Simulation summary

Rb2Pu3OsO12 in P-1 / r²SCAN+U / hull distance: 78 meV atom⁻¹ / crystal density: 7.63 g/cm^3
ordered Ba0.5Ca0.5PbCl4 in Pmmm / r²SCAN+rVV10 / hull distance: 41 meV atom⁻¹ / E_coh per atom: 3.91 eV atom⁻¹ / crystal density: 4.29 g/cm^3 / formation energy per atom including spin-orbit coupling: -2.095 eV atom⁻¹
RbTlGeOS2 in C2/m / r²SCAN+rVV10 / hull distance: 26 meV atom⁻¹ / E_coh per atom: 3.83 eV atom⁻¹ / crystal density: 4.78 g/cm^3 / formation energy per atom including spin-orbit coupling: -1.096 eV atom⁻¹
Ba3HfSn2O9 in P-3m1 / r2SCAN / hull distance: 0.0 meV atom⁻¹ / E_coh per atom: 5.85 eV atom⁻¹ / crystal density: 7.55 g/cm^3 / formation energy per atom including spin-orbit coupling: -2.870 eV atom⁻¹
K3Ag3MgBr8 in R-3m / r²SCAN+rVV10 / hull distance: 44 meV atom⁻¹ / E_coh per atom: 3.00 eV atom⁻¹ / crystal density: 4.12 g/cm^3
CrSeCl in P3m1 / r²SCAN+rVV10 / hull distance: 0.0 meV atom⁻¹ / E_coh per atom: 3.77 eV atom⁻¹ / crystal density: 4.29 g/cm^3
V7S8 in P3121 / r2SCAN / hull distance: 9 meV atom⁻¹ / E_coh per atom: 5.06 eV atom⁻¹ / crystal density: 4.19 g/cm^3 [observed: density 4.545 g/cm³ (eliopoulosite, single crystal, from empirical formula with minor Ni, Fe, Co, Mo, X-ray density)]
NaCo3(HPO4)2(PO4) in C2/c / r²SCAN+U / hull distance: 0.0 meV atom⁻¹ / crystal density: 3.77 g/cm^3
titanium oxybromide in Pmmn / r²SCAN+U+rVV10 / hull distance: 0.0 meV atom⁻¹ / crystal density: 4.22 g/cm^3 [observed: density 4.22 g/cm³ (293 K, pycnometry)]
Al2B12H12 in Fm-3 / r2SCAN / hull distance: 59 meV atom⁻¹ / E_coh per atom: 4.29 eV atom⁻¹ / crystal density: 1.14 g/cm^3
Ba2NpTiS6 in Fm-3m / r²SCAN+rVV10 / hull distance: 68 meV atom⁻¹ / E_coh per atom: 5.27 eV atom⁻¹ / crystal density: 4.98 g/cm^3 / formation energy per atom including spin-orbit coupling: -2.002 eV atom⁻¹
C10H18O6 in P21/c / r²SCAN+rVV10 / hull distance: 147 meV atom⁻¹ / E_coh per atom: 4.48 eV atom⁻¹ / crystal density: 1.62 g/cm^3
Cs3RbNp2Se6 in C2/m / r²SCAN+rVV10 / hull distance: 7 meV atom⁻¹ / E_coh per atom: 4.02 eV atom⁻¹ / crystal density: 5.61 g/cm^3 / formation energy per atom including spin-orbit coupling: -1.584 eV atom⁻¹
AgGaI4 in I-4 / r²SCAN+rVV10 / hull distance: 0.0 meV atom⁻¹ / E_coh per atom: 2.48 eV atom⁻¹ / crystal density: 4.95 g/cm^3 / formation energy per atom including spin-orbit coupling: -0.465 eV atom⁻¹
TlAgYCl5 in C2/c / r²SCAN+rVV10 / hull distance: 52 meV atom⁻¹ / E_coh per atom: 3.85 eV atom⁻¹ / crystal density: 4.29 g/cm^3 / formation energy per atom including spin-orbit coupling: -1.777 eV atom⁻¹
KTlO in C2/m / r²SCAN+rVV10 / hull distance: 0.0 meV atom⁻¹ / E_coh per atom: 3.17 eV atom⁻¹ / crystal density: 6.32 g/cm^3 / formation energy per atom including spin-orbit coupling: -1.106 eV atom⁻¹